Computed values

BaTiIrO₆ (P312) by HSE06 → calculated E_g 2.00 eV
Ba₄SrFe₃O₁₂ (Im-3m) by HSE06 → calculated E_g 0.00 eV
TeAsI (P3m1) by HSE06+D3 → calculated E_g 1.45 eV
V₆Mn₅Ge (Immm) by r2SCAN → calculated E_g 0.00 eV
CeYSbI₂ (P3m1) by HSE06 → calculated E_g 0.00 eV
Na2AuBr (Fm-3m) by HSEsol → calculated E_g 1.54 eV
AgAlSeS (Cc) by GW (G₀W₀@r²SCAN) → calculated E_g 2.97 eV
Mn2Al3Ga3 (Cmm2) by HISS → calculated E_g 0.00 eV